Computed values

r2SCAN meta-GGA predicts that PrPdIn [P-62m, no. 189] has an imaginary part of the interband dielectric function at 3 eV of 16 and an imaginary part of the interband dielectric function at 5 eV of 6.9. r2SCAN meta-GGA gives MoCoNi2 [I-4m2, no. 119] an imaginary part of the interband dielectric function at 0.5 eV of 53, an imaginary part of the interband dielectric function at 0.75 eV of 53, an imaginary part of the interband dielectric function at 1 eV of 49, an imaginary part of the interband dielectric function at 1.25 eV of 45, an imaginary part of the interband dielectric function at 1.5 eV of 44 and an imaginary part of the interband dielectric function at 2 eV of 42. r2SCAN+rVV10 gives CaLa2YAs4 [P2/m, no. 10] an imaginary part of the interband dielectric function at 0.5 eV of 23, an imaginary part of the interband dielectric function at 0.75 eV of 13, an imaginary part of the interband dielectric function at 1 eV of 11, an imaginary part of the interband dielectric function at 1.25 eV of 10, an imaginary part of the interband dielectric function at 1.5 eV of 8.4 and an imaginary part of the interband dielectric function at 2 eV of 6.0. r2SCAN meta-GGA gives Cr2Al [I4/mmm, no. 139] an imaginary part of the interband dielectric function at 3 eV of 20 and an imaginary part of the interband dielectric function at 5 eV of 8.9. r2SCAN meta-GGA predicts that YPtSn [P-62m, no. 189] has an imaginary part of the interband dielectric function at 0.5 eV of 7.6, an imaginary part of the interband dielectric function at 0.75 eV of 7.2, an imaginary part of the interband dielectric function at 1 eV of 16, an imaginary part of the interband dielectric function at 1.25 eV of 25, an imaginary part of the interband dielectric function at 1.5 eV of 28 and an imaginary part of the interband dielectric function at 2 eV of 19. r2SCAN meta-GGA predicts that VNi4Zn3 [P4/mmm, no. 123] has an imaginary part of the interband dielectric function at 3 eV of 12 and an imaginary part of the interband dielectric function at 5 eV of 8.7. r2SCAN meta-GGA predicts that LaRh6As4 [P-6m2, no. 187] has an imaginary part of the interband dielectric function at 0.5 eV of 33, an imaginary part of the interband dielectric function at 0.75 eV of 27, an imaginary part of the interband dielectric function at 1 eV of 22, an imaginary part of the interband dielectric function at 1.25 eV of 20, an imaginary part of the interband dielectric function at 1.5 eV of 21 and an imaginary part of the interband dielectric function at 2 eV of 23. r2SCAN meta-GGA gives CoRhIr [P3m1, no. 156] an imaginary part of the interband dielectric function at 0.5 eV of 193, an imaginary part of the interband dielectric function at 0.75 eV of 121, an imaginary part of the interband dielectric function at 1 eV of 81, an imaginary part of the interband dielectric function at 1.25 eV of 67, an imaginary part of the interband dielectric function at 1.5 eV of 45 and an imaginary part of the interband dielectric function at 2 eV of 26.